DFT results

According to r2SCAN, Sb substituting for Te (site 6 of 6) in HfMo3Se2Te6 [P3m1] (1 in 24) (remark: doubtful: it includes the strain energy of another functional's geometry) has a substitution energy of 1.11 eV. At the r²SCAN+rVV10 level, tetragonal Ni3P (100) grown on L12 ScRh3 (100) shows a work of separation of 4.02 J/m², a minimum atom–atom distance between film and substrate of 2.20 Å and an interfacial contact potential of -0.18 eV. At the r²SCAN+rVV10 level, trigonal Ba3Ag2Zn2P4 (barium silver zinc phosphide) [P-3m1, #164] (at 300 K) shows an upper cut-off frequency enclosing 50% of the integrated spectral thermal conductivity κ(ω) of 52 cm-1 and an upper cut-off frequency enclosing 90% of the integrated spectral thermal conductivity κ(ω) of 140 cm-1. According to r2SCAN, tetragonal La3Cu4P4O2 [I4/mmm, #139] has an electronic density of states at the Fermi level N(EF) of 0.27 per eV per atom. At the HSE06 level, a vacancy–H defect pair (Vac_O–H_i) in tetragonal HfSiO4 [I41/amd, #141] (remark: the atom fills the vacancy) shows a μ_spin(q = +1) of 0 μ_B. At the r²SCAN+SOC level, monoclinic C14H13NO4S [P21, #4] shows a valence-band spin-splitting energy of 0.00 meV and a spin-splitting energy ΔE (CB) of 0.00 meV. According to LDA, D019 Ni3In (at 12 GPa) has a density of states within about 0.2 eV of the Fermi energy of 1.272 states/eV per atom, a spin polarization around the Fermi energy of -16.04 % and a maximum local spin moment of 0.093 μ_B. At the r2SCAN level, monoclinic intermetallic MgCu2Ga4 [C2/m, #12] shows a principal EFG component Vzz at the Mg site of -1.20 ×10²¹ V/m², a (Vxx − Vyy)/Vzz at the Mg site of 0.81, a magnitude of CQ(Mg) of 5.75 MHz, a maximum magnesium nuclear quadrupole resonance (NQR) frequency of 1.57 MHz, a principal EFG component Vzz at the Cu site of -1.82 ×10²¹ V/m² and a (Vxx − Vyy)/Vzz at the Cu site of 0.58. According to r2SCAN, tetragonal Nb4FeGe (niobium iron germanide) [P4/mcc, #124] has a principal EFG component Vzz at the Ge site of 11.0 ×10²¹ V/m², a (Vxx − Vyy)/Vzz at the Ge site of 0.01, a magnitude of CQ(Ge) of 52.3 MHz and a maximum germanium nuclear quadrupole resonance (NQR) frequency of 8.71 MHz. According to r²SCAN+rVV10, tetragonal ordered Ba0.5Sr0.5RhGe [P4mm, #99] has a principal EFG component Vzz at the Ba site of -10.1 ×10²¹ V/m², a (Vxx − Vyy)/Vzz at the Ba site of 0.00, a magnitude of CQ(Ba) of 57.5 MHz, a maximum barium nuclear quadrupole resonance (NQR) frequency of 28.7 MHz, a principal EFG component Vzz at the Sr site of -4.21 ×10²¹ V/m² and a (Vxx − Vyy)/Vzz at the Sr site of 0.00. At the AM05 level, monoclinic Zr2RuGe (zirconium ruthenium germanide) [P21/m, #11] (remark: doubtful: it includes the strain energy of another functional's geometry) shows a formation energy of -0.64 eV per atom. According to r2SCAN, monoclinic intermetallic Sc2CuGa2 [C2/m, #12] has an atomic volume of 17.8 Å³ per atom. At the r2SCAN level, monoclinic In5GaP4Sb2 [Cm, #8] shows a theoretical density of 5.069 g/cm^3, a mean NN distance of 2.546 Å, a length of lattice vector a of 15.90 Å, a b-axis lattice constant of 4.253 Å, a lattice parameter c of 10.18 Å and a β angle of the conventional unit cell of 105.9 °. According to r²SCAN+rVV10, hexagonal Y6CuSb2 (yttrium copper antimonide) [P-62m, #189] has a magnitude of CQ(Sb) of 36.1 MHz and a maximum antimony nuclear quadrupole resonance (NQR) frequency of 10.8 MHz. According to r2SCAN, the (101) surface of GdFe2Si2 [I4/mmm] (ending in half a plane of Gd over Fe) has an azimuthally averaged tensile surface stress of 0.0 N/m. According to r2SCAN, tetragonal Mn2ZrS4 (manganese zirconium sulfide) [P4122, #91] (at 300 K) has a κ_lat of 3.0 W m-1 K-1, an isotope-pure lattice thermal conductivity (LTC) of 3.0 W m-1 K-1, a κL at 100 nm grain size of 1.7 W m-1 K-1, a lattice component of thermal diffusivity of 1.6 mm²/s, a volumetric specific heat at constant volume of 1.82 MJ/(m³ K) and a specific-heat-weighted anharmonic phonon linewidth in percent of frequency of 3.5. At the r2SCAN level, rhombohedral BaZr(BO3)2 [R-3c, #167] (at 300 K) shows a median mean free path of heat carriers of 4.8 nm, a v_median of heat-carrying phonons of 2.2 km s⁻¹ and a κ-weighted median phonon relaxation time of 2.3 ps. According to r2SCAN, kesterite Cu2BeSnS4 has an atomic volume of 18.4 Å³ per atom. According to HSE06+D3(BJ), HfNI [P4/nmm] has a lowest optical phonon frequency at Γ (imaginary shown as negative) of 12.61 cm-1. According to r²SCAN+rVV10, C10H20O2 [P21] has a 46 component of the elastic stiffness tensor in Voigt notation of -0.5 GPa. At the r2SCAN level, monoclinic RaBe(PO4)F [Cc, #9] shows a distance to the convex hull of 0.0 meV atom⁻¹, a cohesive energy per atom of 5.77 eV per atom, a theoretical density of 5.56 g/cm^3 and a SOC-corrected formation energy of -3.158 eV per atom. According to r2SCAN, monoclinic Ca4Ta2O9 (calcium tantalum oxide) [P21/c, #14] has a shear modulus μ of 76.9 GPa, a Young's modulus of 195 GPa, a Poisson's ratio σ of 0.27, a theoretical density of 5.79 g/cm^3, a K of 141 GPa and a universal elastic anisotropy (AU) of 0.03. According to r²SCAN+rVV10, SiAs2Te4 [R-3m] has an ε″ (interband, 3 eV) of 11 and an ε″ (interband, 5 eV) of 2.7. According to PBEsol, SrNiGa6 [P4/mmm] (on the lattice of CaNiGa6) has a density of states within about 0.2 eV of the Fermi energy of 0.263 states/eV per atom, a polycrystalline shear modulus in the Voigt-Reuss-Hill approximation of 44.02 GPa, a polycrystalline Young's modulus (Hill) of 113.1 GPa, a C11 of 153.7 GPa, a C12 of 42.82 GPa and a C13 of 62.73 GPa. At the r2SCAN level, orthorhombic intermetallic Y3In11 [Immm, #71] shows an ε″ (interband, 3 eV) of 15 and an ε″ (interband, 5 eV) of 3.7. At the r2SCAN level, orthorhombic CsDy2Cu3S5 (cesium dysprosium copper sulfide) [Cmcm, #63] shows a m*h,∥c of 0.86 mₑ, a hole effective mass along the a axis of 2.2 mₑ and a hole effective mass along [010] of 7.8 mₑ. At the r2SCAN level, tetragonal EuNi2B2C [I4/mmm, #139] shows an atomic volume of 11.1 Å³ per atom. According to HSE06, rhombohedral In7Te10 (indium telluride) [R32, #155] has a calculated smallest direct gap of 1.73 eV and a calculated fundamental gap including spin–orbit effects of 1.56 eV. According to PBEsol, with HSE06's band energies, LiNbIrGa [F-43m] (carriers: electrons) has a μn from full matrix elements, maximum over axes of 550 cm²/Vs, an electron weighted mobility μw (mobility × DOS mass^(3/2)) of 350 cm²/Vs, an electron transport lifetime τtr of 110 fs, an absolute value of the Seebeck coefficient S at n = 10¹⁸ cm⁻³ (n-type, same model) of 410 μV/K, a percentage of n-type resistivity due to acoustic-phonon scattering, rounded to the nearest 5% of 0.00 % and an n-type density-of-states effective mass from HSE06 bands of 0.74 mₑ. According to the Bethe-Salpeter equation (on r²SCAN's bands), rhombohedral PmHCl2 [R3m, #160] has a BSE binding energy of the lowest singlet exciton of 0.716 eV, an exciton singlet–triplet splitting of 242.4 meV, an oscillator strength of the first bright exciton along its strongest polarization direction of 12.3 per nm³, a total oscillator strength of the lowest bright exciton of 8.23 per nm³, an offset above S1 of the lowest singlet exciton that is not optically dark of 0.000 meV and an energy of the first bright exciton relative to the lowest singlet exciton of 0.000 meV. According to HSE06, orthorhombic Ba4MgSi2N6 [Fddd, #70] has an electronic part of the relative permittivity (εel) of 5.06, a RI of 2.25, a n_max − n_min of 0.067, a reflectance in the transparent region below the gap of 0.148 and an αel of 31.4 Å³ per formula unit. According to r2SCAN, OsPt3Si4 [Pm] has a bulk modulus B of 205 GPa.